Simulation summary

Mg2CoZn2In (space group C2/m, #12) was studied in r2SCAN, where its volume of the unit cell (Z = 2) equals 199.0 Å³.
NbAuB (space group P-62m) was studied in MACE-MPA-0 (machine-learned potential), where its unit cell volume equals 120.8 Å³ and its number of atoms in the cell equals 9.
Within r2SCAN, wolframite indium orthotantalate is found to have a cell volume of 145.1 Å³, a number of atoms in the cell of 12 and a volume per atom of 12.09 Å³.
Within PET-OMat-S (machine-learned potential), PtGe3SeSTe2 (space group Pm, #6) is found to have a unit cell volume of 185.2 Å³ and a number of atoms in the cell of 8.
Within PBEsol, MgTe (space group F-43m) is found to have a unit cell volume (Z = 4) of 267.2 Å³.
Within r2SCAN+rVV10, AuScF8 (space group C2/m, #12) is found to have a cell volume of 668.4 Å³, a number of atoms in the cell of 40 and a volume per atom of 16.71 Å³.
Within MACE-MPA-0 (machine-learned potential), Co2B (dicobalt boride) (space group I4/mcm, #140) is found to have a conventional cell volume (12 atoms) of 103.5 Å³.
Within LDA, HfSSe (space group P3m1) is found to have a cell volume V (3 atoms) of 65.86 Å³.
Within MS-B86bl, BaLaPt4 (space group F-43m, #216) is found to have a volume of the unit cell (Z = 4) of 481.7 Å³.
Within r2SCAN, NaLi5Zn3Se3S3 (space group P31m, #157) is found to have a conventional cell volume of 278.2 Å³ and a number of atoms in the cell of 15.
Within r2SCAN, LiMg5Ti12O30 (space group Amm2, #38) is found to have a volume of the unit cell (96 atoms) of 1090 Å³.
Within r2SCAN, MgGe2O5 (space group Cmcm) is found to have a unit-cell volume of 338.2 Å³ and a number of formula units Z of 4.
Within r2SCAN+rVV10, GdBiTe3 (space group R3m) is found to have a volume of the unit cell (hexagonal axes, 15 atoms) of 525.3 Å³ and a volume per atom of 35.02 Å³.
Y3AuGe3 (space group C2/m, #12) was studied in r2SCAN, where its unit-cell volume equals 610.7 Å³ and its number of atoms in the cell equals 28.
RePCl (space group P2_1/c, #14) was studied in r2SCAN, where its conventional cell volume (Z = 4) equals 226.1 Å³.
Within r2SCAN, KCuU2V2O12 (space group P21/c) is found to have a unit cell volume (36 atoms) of 654.5 Å³ and a volume per atom of 18.18 Å³.
Within MACE-MPA-0 (machine-learned potential), AlN (aluminium nitride) (space group P6_3/mmc, #194) is found to have a cell volume (Z = 2) of 33.64 Å³.
MgTaNi2 (space group P4/mmm, #123) was studied in PBEsol, where its unit cell volume equals 58.56 Å³ and its number of formula units Z equals 1.
KAsS2 (space group P-3m1, #164) was studied in SCAN, where its cell volume V (4 atoms) equals 91.79 Å³.
full-Heusler Fe2TiGe (space group Fm-3m, #225) was studied in r2SCAN, where its conventional cell volume equals 188.3 Å³ and its number of atoms in the cell equals 16.
BeZnSe2 (space group Cm, #8) was studied in MACE-MPA-0 (machine-learned potential), where its unit cell volume equals 165.2 Å³ and its number of atoms in the cell equals 8.
Within PET-MAD-S 1.6+D3(BJ) (machine-learned potential), α-germanium(IV) nitride is found to have a unit cell volume of 343.4 Å³ and a number of atoms in the cell of 28.
Sr2InVO5 (space group Ima2, #46) was studied in PBE+U, where its cell volume V equals 556.6 Å³, its number of formula units Z equals 4 and its volume per atom equals 15.46 Å³.
Within rVV10, Cd3NCl2I (space group Pm) is found to have a cell volume (Z = 1) of 192.1 Å³.
Within r2SCAN, Ti2Si (space group Pnma, #62) is found to have a unit cell volume (12 atoms) of 190.1 Å³.
ScMoN3 (space group Ama2, #40) was studied in SCAN+rVV10, where its unit cell volume (Z = 4) equals 260.2 Å³.
Within r2SCAN, HoRu2Ge2 (space group I4/mmm, #139) is found to have a unit cell volume (Z = 2) of 174.9 Å³.
SnO2 (stannic oxide) (space group P6_222, #180) was studied in rigid-ion Morse (force field), where its volume of the conventional unit cell (9 atoms) equals 216.3 Å³.
CuAlSeTe (space group Cc, #9) was studied in PBEsol, where its cell volume V (Z = 4) equals 382.6 Å³.
bayerite H3AlO3 was studied in PET-OMat-S+D3(BJ) (machine-learned potential), where its volume of the conventional unit cell (Z = 4) equals 200.8 Å³.
Within HSE06, La4YLiS8 (space group I-4) is found to have a volume of the unit cell (28 atoms) of 636.5 Å³.
Within r2SCAN, Ca2Pd2Si (space group Fdd2, #43) is found to have a unit-cell volume (Z = 8) of 838.4 Å³ and a volume per atom of 20.96 Å³.